| Formula | Space group | Functional | Result | observed |
|---|---|---|---|---|
| WC-type NbN | - | DFT-PBEsol | entropy at 298.15 K 28.02 J/(mol K) | NbN (phase not stated): standard entropy 8.25 cal/(mol K) (298 K) |
| Al17BeFe9 | No. 107 | PBEsol, quasi-harmonic to first order, at constant pressure, with the electrons' part, if any | Cp at room temperature (PBEsol) 583 J/(mol K) | - |